DFT results

r2SCAN run on (110)-oriented perovskite SrFeO3 surface finished: vacuum work function = 5.77 eV
HSE06 run on rhombohedral Ba3As (barium arsenide) (R-3m), (11-20)-oriented surface, 9.2 Å thin film finished: vacuum work function = 2.26 eV
r2SCAN run on orthorhombic ZrIr intermetallic (Cmcm), (010)-oriented surface finished: vacuum work function = 3.84 eV
r2SCAN run on orthorhombic CaIrIn4 intermetallic (Pmma), (211)-oriented surface, top layer IrIn, then Ca finished: vacuum work function = 4.02 eV
r2SCAN run on monoclinic Zr5N2 (zirconium nitride) (C2/c), (001)-oriented surface, top layer Zr, then Zr and N finished: vacuum work function = 2.83 eV
r2SCAN run on hexagonal Zr5NiSb3 (zirconium nickel antimonide) (P63/mcm), (11-20)-oriented surface, top layer Zr, then 2 Sb finished: vacuum work function = 4.04 eV
r2SCAN run on B2 LaMg (Pm-3m), (111) surface, ending in La over Mg finished: vacuum work function = 2.40 eV
r2SCAN run on orthorhombic HfTiN (hafnium titanium nitride) (Cmmm), (130)-oriented surface finished: vacuum work function = 3.97 eV
r2SCAN run on monoclinic Nb2V3Si4 (niobium vanadium silicide) (P21/c), (11-1)-oriented surface finished: vacuum work function = 4.65 eV
r2SCAN run on (21-30)-oriented NiAs-type MnSb surface (P63/mmc) finished: vacuum work function = 4.47 eV
r2SCAN run on Au4AgSn (C2/m), (100) surface, 9.6 Å film finished: vacuum work function = 4.82 eV
PBEsol run on tetragonal Ca3Mg2Al intermetallic (P4/mmm), (110)-oriented surface, 10.8 Å thin film finished: vacuum work function = 3.10 eV
r2SCAN run on NbMoO4 (I-4m2), (100) surface, 7.9 Å film finished: vacuum work function = 3.80 eV
r2SCAN run on orthorhombic ScGa2 intermetallic (Cmmm), (110)-oriented surface, top layer Ga, then Sc finished: vacuum work function = 4.08 eV
r2SCAN run on cubic Nb3W intermetallic (Fm-3m), (210)-oriented surface finished: vacuum work function = 3.98 eV
r2SCAN run on tetragonal Hf2AlSi2 (hafnium aluminum silicide) (P4/mbm), (201)-oriented surface finished: vacuum work function = 4.30 eV
PBEsol run on tetragonal MgScHf intermetallic (P4/nmm), (100)-oriented surface, 6.3 Å thin film finished: vacuum work function = 3.49 eV
r2SCAN run on monoclinic Lu2Cr2C3 (lutetium chromium carbide) (C2/m), (100)-oriented surface, top layer half a plane of C, then Lu finished: vacuum work function = 4.16 eV
r2SCAN run on Y3C2 (C2/m), (10-1) surface finished: vacuum work function = 3.11 eV
r2SCAN run on orthorhombic Sc5WRu6 intermetallic (Cmmm), (100)-oriented surface, top layer Sc5WRu6, then Sc5WRu6 finished: vacuum work function = 4.08 eV
HSE06 run on orthorhombic V2RhPt3 intermetallic (Pmm2), (110)-oriented surface, 6.6 Å thin film finished: vacuum work function = 5.11 eV
r2SCAN run on SrAu5 (P6/mmm), (10-10) surface, ending in SrAu over Au finished: vacuum work function = 3.44 eV
HSEsol run on tetragonal Pd4Ag3Ga intermetallic (I4/mmm), (100)-oriented surface, 10.4 Å thin film finished: vacuum work function = 4.74 eV
PBEsol run on tetragonal MoCu4 intermetallic (I4/mmm), (110)-oriented surface, 3.6 Å thin film finished: vacuum work function = 4.65 eV